{"compound": "PtTe", "space_group": "P42/mmc, #131", "method": "WC", "cell volume V [Å³]": 105.9, "number of atoms in the cell": 4}